r²SCAN with HSE06 band edges gives Ti(Al) in Y3Al5O12 garnet (at (0, 0, 0) on Wyckoff site 16a, growth optimized to form this defect) a formation energy with Fermi level at valence band top (charge +1) of -4.05 eV and a formation energy with Fermi level at valence band top (charge -1) of 6.51 eV.
HSE06, intrinsic part, bands filled at 300 K predicts that AlIrGe (#99) has a spin Hall conductivity in HSE06 of 579 ħ/e S/cm and a spin Hall conductivity in HSE06 with the spin along its own flow of 197 ħ/e S/cm.
r²SCAN+rVV10 with HSE06 band edges predicts that the hexagonal GaN (10-10)/orthorhombic ScAlN2 (010) [wurtzite (10-10)] heterojunction has a valence offset (film less substrate) of 0.444 eV and a conduction offset (film less substrate) of -0.566 eV.
r²SCAN+U predicts that the (100) surface plane of CoP2O6 (cobalt metaphosphate) (#15) (outermost layer O (out of PO), subsurface half a plane of Co, O, P (out of PO) and O, from the bulk band edges) has a surface ionization energy of 8.16 eV.
r²SCAN gives the (100) surface plane of α-Zr5Si4 a surface energy of 2.00 J/m².
r²SCAN+rVV10 predicts that hexagonal Cd (0001) on a eulytine-type Bi4Ge3O12 (100) substrate (remark: this method failed a lab check: work of separation) has a work of separation of 0.81 J/m².
r²SCAN gives ZnPdMg4 (#97) an elastic constant (C11) of 77.7 GPa, an elastic constant (C12) of 69.9 GPa, an elastic constant (C13) of 36.1 GPa, an elastic constant (C33) of 123 GPa, an elastic constant (C44) of 31.3 GPa and an elastic constant (C66) of 35.6 GPa.
r²SCAN predicts that ReTi2V9 (#65) ((010)-plane biaxial strain: +2%) has a lowest optical phonon at the zone centre (negative if imaginary) of 130.7 cm⁻¹.
GGA-PBEsol gives Fe4USi4 (#87) ((001)-plane biaxial strain: +3.6%, cell clamped out of plane) (remark: not the ground state) a density of states within about 0.2 eV of the Fermi level of 1.287 states/eV per atom, a spin polarisation near the Fermi level of 55.75 %, a largest spin moment on one atom of 2.120 μB, an energy relative to the unstrained cell of 33.13 meV/atom and a mean in-plane stress, positive in tension of 10.57 GPa.
r²SCAN predicts that V2ZnBa2O8 (#14) has a bulk modulus of 66 GPa.
r²SCAN predicts that Sm3TaO7 (C2221) has an electronic permittivity by r2SCAN of 4.31.
r²SCAN+rVV10 gives HgInSeBr (P3m1) an electron density of states mass of 0.17 m_e, an effective density of conduction states at 300 K of 1.8e+18 per cm³, a distance to the next conduction band of 2.28 eV, a hole mass of 0.55 m_e, a hole density of states mass of 2.1 m_e and an effective density of valence states at 300 K of 7.8e+19 per cm³.
HSE predicts that MgH10As4O16 (#2) has a calculated band gap of 6.02 eV.
MACE-MPA-0 (machine-learned potential) predicts that Fe3Co (Immm) (+1.5% biaxial strain in the (010) plane) has a volume of 12.0 Å³ per atom.
r²SCAN predicts that Cu2Nd2O5 (#55) has a formation energy of -2.34 eV per atom.
r²SCAN gives ScNdGe (#139) a highest phonon frequency of 262 cm-1, a mean phonon frequency of 137 cm-1, a Debye temperature of the mean phonon frequency of 263 K, a widest phonon gap of 0 cm-1, a zero point energy of 25.5 meV/atom and an isochoric specific heat at 298 K of 0.275 J/(g K).
r²SCAN+rVV10 with HSE06 band edges predicts that Li(i) in rocksalt calcium selenide (at the allowed chemical potentials that minimize its formation energy) has a formation energy with Fermi level at valence band top (charge +1) of -1.60 eV and a formation energy with Fermi level at valence band top (charge 0) of 1.32 eV.
r²SCAN and r²SCAN+rVV10 predicts that InTe (indium monotelluride) (#166) has a static dielectric constant of 10.7.
r²SCAN+U predicts that Rb3Ag2NiF9 (P-3m1) has a net magnetic moment of 0.00 μB per atom.
r²SCAN gives Sc4Hf3Zr (C2/m) a volume of 23.4 Å³ per atom.
r²SCAN with HSE06 band edges gives interstitial Li in SiO2 (C2221) (in the growth that favours it most) (remark: further charges may be stable) a formation energy with Fermi level in mid gap of -0.24 eV.
HSE gives the (11-20) surface plane of GdInO3 (gadolinium indate) (#185) (outermost layer O, subsurface 2 O, 3 In, 2 O, O and Gd6O6, from the bulk band edges) a surface electron affinity of 3.14 eV.
r²SCAN gives InRhNiHf (#216) a states at the Fermi level per eV per atom of its element (Hf 5d) of 0.40, a states at the Fermi level per eV per atom of its element (Ni 3d) of 0.48, a states at the Fermi level per eV per atom of its element (Rh 4d) of 0.48, a states at the Fermi level per eV per atom of its element (In 5s) of 0.020 and a states at the Fermi level per eV per atom of its element (In 5p) of 0.25.
r²SCAN+U predicts that the (10-1) surface plane of NiP4O11 (nickel ultraphosphate) (#14) (outermost layer half a plane of O, subsurface half a plane of O, PO, P, PO, half a plane of O, 2 O, half a plane of O, 2 O, O, P, Ni, Ni, P, O, 2 O, 2 O, 2 O, 2 O, PO, P, PO, PO, P, PO, 2 O, 2 O, 2 O and 2 O, from the bulk band edges) has a surface ionization energy of 9.24 eV.
Boltzmann equation in PET-MAD, on a structure that the potential relaxed and DFT didn't gives Nb2Au3Cu3Se8 (#160) (temperature: 300) a mean width of the phonons, as a share of their frequency, at 300 K by the Boltzmann equation in a learned potential of 8.13 %.
HSE predicts that TlVO2(SO4)·3H2O (P21) has an electronic permittivity of 2.87, a refractive index of 1.69, a birefringence of 0.043, a reflectance below the gap of 0.066 and an electronic polarisability of 17.8 Å³ per formula unit.
r²SCAN predicts that SrRhCuIn (R3m) (remark: metallic, and in good metals electrons carry most of the heat) has a bulk over shear modulus of 2.65, a longitudinal sound speed of 3.70 km/s, a transverse sound speed of 1.85 km/s, a mean sound speed of 2.08 km/s, a Debye temperature of 216 K and a minimum lattice thermal conductivity of 0.50 W/(m K).
r²SCAN gives RhHfGe (#189) an electrons per atom (filled shells, Ge 4p) of 3.0 and a band centre from the Fermi level (filled shells, Ge 4p) of -3.93 eV.
r²SCAN+rVV10 gives tetragonal NbAs (001) on a cubic LuMg (100) substrate a shortest distance across of 2.71 Å.
r²SCAN+SOC gives chalcopyrite CdGeP2 (I-42d) (remark: doubtful: it includes the strain energy of another functional's geometry) a formation energy of -0.17 eV per atom. Measurements on CdGeP2 (I-42d) find a formation enthalpy of -97.2 kJ/mol, or -0.252 eV/atom.
r²SCAN+rVV10 gives Ru(0001) on ZrO2(111) (baddeleyite structure) a spacing of 1.73 Å.
r²SCAN+rVV10 predicts that BiZnCs (#129) has a formation energy of -0.35 eV per atom.